Calculated properties

r2SCAN predicts that Y2MgRu3 [P63/mmc] has a principal component of the electric field gradient at the ruthenium site of 3.17 ×10²¹ V/m², an EFG asymmetry parameter η at the Ru site of 0.99, a magnitude of the Ru quadrupole coupling constant of 35.2 MHz and a position of the highest-frequency peak in the ruthenium NQR spectrum of 9.33 MHz.

HSE06 + SOC gives holes in W2MoTe4Se2 [P3m1] a S (300 K, doping 1e+18 cm⁻³) of 415 μV/K, a S (300 K, doping 1e+19 cm⁻³) of 218 μV/K and a S (300 K, doping 1e+20 cm⁻³) of 48 μV/K.